At the r2SCAN with spin–orbit coupling level, n-type carriers in antiferrodistortive SrTiO₃ shows a maximum power factor divided by relaxation time at room temperature of 27 ×10¹⁰ W/(m K² s), a maximum power factor divided by relaxation time at 600 K of 70 ×10¹⁰ W/(m K² s) and a maximum power factor divided by relaxation time at 900 K of 110 ×10¹⁰ W/(m K² s).

According to HSE06 with spin–orbit coupling, electrons in Ca2Pt3O8 in R-3m has a maximum power factor divided by relaxation time at room temperature of 24 ×10¹⁰ W/(m K² s), a maximum power factor divided by relaxation time at 600 K of 34 ×10¹⁰ W/(m K² s) and a maximum power factor divided by relaxation time at 900 K of 35 ×10¹⁰ W/(m K² s).

At the HSE06 with spin–orbit coupling level, holes in LaSeF in P-6m2 shows a peak thermoelectric power factor per relaxation time at room temperature for a thermopower magnitude of 100 μV/K or more of 6.0 ×10¹⁰ W/(m K² s).

At the r2SCAN with spin–orbit coupling level, electrons in Ag3SeO3F3 in R3 (remark: The undoped crystal's own electrons and holes change the coefficient by 10 μV/K or more up to 10¹⁹ per cm³ at 300 K, up to 10²⁰ at 600 K and up to 10²⁰ at 900 K, and the second set's often at heavier doping and lower temperature too. Those values hang on the overlap, and on giving electrons and holes the same relaxation time. r2SCAN can close a real gap. HSE06 gives these bands a gap of 0.95 eV) shows a maximum power factor divided by relaxation time at room temperature of 1.5 ×10¹⁰ W/(m K² s), a maximum power factor divided by relaxation time at 600 K of 4.7 ×10¹⁰ W/(m K² s) and a maximum power factor divided by relaxation time at 900 K of 9.0 ×10¹⁰ W/(m K² s).

At the HSE06 with spin–orbit coupling level, holes in the valence band of NbRhGe in F-43m shows a maximum power factor divided by relaxation time at room temperature of 44 ×10¹⁰ W/(m K² s), a maximum power factor divided by relaxation time at 600 K of 130 ×10¹⁰ W/(m K² s) and a maximum power factor divided by relaxation time at 900 K of 190 ×10¹⁰ W/(m K² s).

According to r2SCAN with spin–orbit coupling, holes in Bi4Ge3O12 in I-43d has a maximum power factor divided by relaxation time at room temperature of 7.4 ×10¹⁰ W/(m K² s), a maximum power factor divided by relaxation time at 600 K of 9.1 ×10¹⁰ W/(m K² s) and a maximum power factor divided by relaxation time at 900 K of 9.3 ×10¹⁰ W/(m K² s).

According to r2SCAN with spin–orbit coupling, n-type carriers in BaY₂O₄ in Pnma has a maximum power factor divided by relaxation time at room temperature of 4.0 ×10¹⁰ W/(m K² s), a maximum power factor divided by relaxation time at 600 K of 12 ×10¹⁰ W/(m K² s) and a maximum power factor divided by relaxation time at 900 K of 20 ×10¹⁰ W/(m K² s).

According to r2SCAN with spin–orbit coupling, n-type carriers in SrBr₂·H₂O in Pnma has a maximum power factor divided by relaxation time at room temperature of 2.6 ×10¹⁰ W/(m K² s), a maximum power factor divided by relaxation time at 600 K of 8.7 ×10¹⁰ W/(m K² s) and a maximum power factor divided by relaxation time at 900 K of 17 ×10¹⁰ W/(m K² s).

According to r2SCAN with spin–orbit coupling, n-type carriers in GeSi₂S₆ in C2/c has a maximum power factor divided by relaxation time at room temperature of 11 ×10¹⁰ W/(m K² s), a maximum power factor divided by relaxation time at 600 K of 23 ×10¹⁰ W/(m K² s) and a maximum power factor divided by relaxation time at 900 K of 29 ×10¹⁰ W/(m K² s).

At the r2SCAN with spin–orbit coupling level, holes in the valence band of lucabindiite (KAs₄O₆Cl) shows a maximum power factor divided by relaxation time at room temperature of 25 ×10¹⁰ W/(m K² s), a maximum power factor divided by relaxation time at 600 K of 38 ×10¹⁰ W/(m K² s) and a maximum power factor divided by relaxation time at 900 K of 42 ×10¹⁰ W/(m K² s).

According to r2SCAN with spin–orbit coupling, n-type carriers in MgAl₂Te₄ in I-4 has a peak thermoelectric power factor per relaxation time at room temperature for a thermopower magnitude of 100 μV/K or more of 12 ×10¹⁰ W/(m K² s).

At the r2SCAN with spin–orbit coupling level, holes in the valence band of Ba₃Al₂P₄ in C2/c shows a maximum power factor divided by relaxation time at room temperature of 7.7 ×10¹⁰ W/(m K² s), a maximum power factor divided by relaxation time at 600 K of 19 ×10¹⁰ W/(m K² s) and a maximum power factor divided by relaxation time at 900 K of 27 ×10¹⁰ W/(m K² s).

According to r2SCAN with spin–orbit coupling, holes in the valence band of monoclinic LaPO₄ has a maximum power factor divided by relaxation time at room temperature of 7.3 ×10¹⁰ W/(m K² s), a maximum power factor divided by relaxation time at 600 K of 11 ×10¹⁰ W/(m K² s) and a maximum power factor divided by relaxation time at 900 K of 12 ×10¹⁰ W/(m K² s).

According to r2SCAN with spin–orbit coupling, holes in Ba3Ir(CN)3 in P63/m (remark: The undoped crystal's own electrons and holes change the coefficient by 10 μV/K or more up to 10¹⁸ per cm³ at 600 K and up to 10¹⁹ at 900 K, and the second set's often at heavier doping and lower temperature too. Those values, of which some even have their sign reversed, hang on the gap, and on giving electrons and holes the same relaxation time. r2SCAN usually makes a gap too narrow. HSE06 gives these bands a gap of 1.15 eV) has a maximum power factor divided by relaxation time at room temperature of 18 ×10¹⁰ W/(m K² s), a maximum power factor divided by relaxation time at 600 K of 27 ×10¹⁰ W/(m K² s) and a maximum power factor divided by relaxation time at 900 K of 31 ×10¹⁰ W/(m K² s).

At the r2SCAN with spin–orbit coupling level, n-type carriers in BaSb₂O₆ in P-31m shows a maximum power factor divided by relaxation time at room temperature of 2.8 ×10¹⁰ W/(m K² s), a maximum power factor divided by relaxation time at 600 K of 7.7 ×10¹⁰ W/(m K² s) and a maximum power factor divided by relaxation time at 900 K of 14 ×10¹⁰ W/(m K² s).

According to r2SCAN with spin–orbit coupling, holes in the valence band of SrCa₂PN in P4/mmm (remark: The undoped crystal's own electrons and holes change the coefficient by 10 μV/K or more up to 10¹⁸ per cm³ at 900 K, and the second set's often at heavier doping and lower temperature too. Those values hang on the gap, and on giving electrons and holes the same relaxation time. r2SCAN usually makes a gap too narrow. HSE06 gives these bands a gap of 1.17 eV) has a peak thermoelectric power factor per relaxation time at room temperature for a thermopower magnitude of 100 μV/K or more of 2.7 ×10¹⁰ W/(m K² s) and a peak thermoelectric power factor per relaxation time at 600 K for a thermopower magnitude of 100 μV/K or more of 16 ×10¹⁰ W/(m K² s).

At the HSE06 with spin–orbit coupling level, n-type carriers in AgCuIn₂S₄ in I-4 shows a maximum power factor divided by relaxation time at room temperature of 1.5 ×10¹⁰ W/(m K² s), a maximum power factor divided by relaxation time at 600 K of 4.2 ×10¹⁰ W/(m K² s) and a maximum power factor divided by relaxation time at 900 K of 7.5 ×10¹⁰ W/(m K² s).

At the HSE06 with spin–orbit coupling level, n-type carriers in 2H-SiC in P6₃mc shows a peak thermoelectric power factor per relaxation time at 900 K for a thermopower magnitude of 100 μV/K or more of 28 ×10¹⁰ W/(m K² s).

According to r2SCAN with spin–orbit coupling, electrons in ZnGaAlTe4 in I-4 has a peak thermoelectric power factor per relaxation time at room temperature for a thermopower magnitude of 100 μV/K or more of 2.5 ×10¹⁰ W/(m K² s), a peak thermoelectric power factor per relaxation time at 600 K for a thermopower magnitude of 100 μV/K or more of 9.4 ×10¹⁰ W/(m K² s) and a peak thermoelectric power factor per relaxation time at 900 K for a thermopower magnitude of 100 μV/K or more of 28 ×10¹⁰ W/(m K² s).

At the r2SCAN with spin–orbit coupling level, n-type carriers in Ge₃Te₂Se in C2/m (remark: The undoped crystal's own electrons and holes change the coefficient by 10 μV/K or more up to 10¹⁸ per cm³ at 300 K, up to 10¹⁹ at 600 K and up to 10²⁰ at 900 K, and the second set's often at heavier doping and lower temperature too. Those values, of which some even have their sign reversed, hang on the gap, and on giving electrons and holes the same relaxation time. r2SCAN usually makes a gap too narrow. HSE06 gives these bands a gap of 0.31 eV) shows a peak thermoelectric power factor per relaxation time at room temperature for a thermopower magnitude of 100 μV/K or more of 40 ×10¹⁰ W/(m K² s).

According to r2SCAN with spin–orbit coupling, n-type carriers in Cu₂Ga₂Se₃S in C2 (remark: The undoped crystal's own electrons and holes change the coefficient by 10 μV/K or more up to 10¹⁸ per cm³ at 900 K, and the second set's often at heavier doping and lower temperature too. Those values hang on the gap, and on giving electrons and holes the same relaxation time. r2SCAN usually makes a gap too narrow. HSE06 gives these bands a gap of 1.51 eV) has a maximum power factor divided by relaxation time at room temperature of 1.2 ×10¹⁰ W/(m K² s), a maximum power factor divided by relaxation time at 600 K of 3.4 ×10¹⁰ W/(m K² s) and a maximum power factor divided by relaxation time at 900 K of 6.2 ×10¹⁰ W/(m K² s).

At the r2SCAN with spin–orbit coupling level, n-type carriers in P₄ON₆ in Pnnm shows a maximum power factor divided by relaxation time at room temperature of 13 ×10¹⁰ W/(m K² s), a maximum power factor divided by relaxation time at 600 K of 31 ×10¹⁰ W/(m K² s) and a maximum power factor divided by relaxation time at 900 K of 51 ×10¹⁰ W/(m K² s).

At the HSE06 with spin–orbit coupling level, electrons in NaIO3 in Pnma shows a maximum power factor divided by relaxation time at room temperature of 10 ×10¹⁰ W/(m K² s), a maximum power factor divided by relaxation time at 600 K of 26 ×10¹⁰ W/(m K² s) and a maximum power factor divided by relaxation time at 900 K of 37 ×10¹⁰ W/(m K² s).

According to r2SCAN with spin–orbit coupling, electrons in CdGeAsP in I212121 (remark: The undoped crystal's own electrons and holes change the coefficient by 10 μV/K or more up to 10¹⁸ per cm³ at 900 K, and the second set's often at heavier doping and lower temperature too. Those values hang on the gap, and on giving electrons and holes the same relaxation time. r2SCAN usually makes a gap too narrow. HSE06 gives these bands a gap of 1.07 eV) has a maximum power factor divided by relaxation time at room temperature of 2.1 ×10¹⁰ W/(m K² s), a maximum power factor divided by relaxation time at 600 K of 14 ×10¹⁰ W/(m K² s) and a maximum power factor divided by relaxation time at 900 K of 37 ×10¹⁰ W/(m K² s).

At the HSE06 with spin–orbit coupling level, holes in the valence band of chalcopyrite ZnSiSb₂ shows a maximum power factor divided by relaxation time at room temperature of 4.5 ×10¹⁰ W/(m K² s), a maximum power factor divided by relaxation time at 600 K of 17 ×10¹⁰ W/(m K² s) and a maximum power factor divided by relaxation time at 900 K of 36 ×10¹⁰ W/(m K² s).

At the HSE06 with spin–orbit coupling level, holes in Ag4SnP10 in R3m shows a peak thermoelectric power factor per relaxation time at 900 K for a thermopower magnitude of 100 μV/K or more of 13 ×10¹⁰ W/(m K² s).

At the HSE06 with spin–orbit coupling level, n-type carriers in Ba₃MoO₆ in C2/m shows a peak thermoelectric power factor per relaxation time at room temperature for a thermopower magnitude of 100 μV/K or more of 10 ×10¹⁰ W/(m K² s).

At the HSE06 with spin–orbit coupling level, electrons in ZnWN2 in P63/mmc shows a maximum power factor divided by relaxation time at room temperature of 17 ×10¹⁰ W/(m K² s), a maximum power factor divided by relaxation time at 600 K of 47 ×10¹⁰ W/(m K² s) and a maximum power factor divided by relaxation time at 900 K of 82 ×10¹⁰ W/(m K² s).

At the r2SCAN with spin–orbit coupling level, holes in Y2Si(PO4)2(P2O7) in P21212 shows a maximum power factor divided by relaxation time at room temperature of 6.8 ×10¹⁰ W/(m K² s), a maximum power factor divided by relaxation time at 600 K of 11 ×10¹⁰ W/(m K² s) and a maximum power factor divided by relaxation time at 900 K of 12 ×10¹⁰ W/(m K² s).

According to HSE06 with spin–orbit coupling, holes in the valence band of BiScO₃ in R3c has a maximum power factor divided by relaxation time at room temperature of 30 ×10¹⁰ W/(m K² s), a maximum power factor divided by relaxation time at 600 K of 44 ×10¹⁰ W/(m K² s) and a maximum power factor divided by relaxation time at 900 K of 46 ×10¹⁰ W/(m K² s).

At the r2SCAN with spin–orbit coupling level, n-type carriers in defect chalcopyrite ZnGa₂Te₄ shows a maximum power factor divided by relaxation time at room temperature of 10 ×10¹⁰ W/(m K² s), a maximum power factor divided by relaxation time at 600 K of 35 ×10¹⁰ W/(m K² s) and a maximum power factor divided by relaxation time at 900 K of 63 ×10¹⁰ W/(m K² s).

At the HSE06 with spin–orbit coupling level, n-type carriers in C₈H₁₀K₄O₁₃ in C2 (remark: The electrons are so heavy that they may hop rather than move in bands, which the calculation assumes) shows a maximum power factor divided by relaxation time at room temperature of 4.2 ×10¹⁰ W/(m K² s), a maximum power factor divided by relaxation time at 600 K of 4.6 ×10¹⁰ W/(m K² s) and a maximum power factor divided by relaxation time at 900 K of 4.4 ×10¹⁰ W/(m K² s).